r²SCAN gives melilite-type Sr2ZnGe2O7 a powder d of 0.07 pm/V, a largest d with pump and harmonic polarised alike of 0.09 pm/V and a Miller ratio of 0.008 pm/V.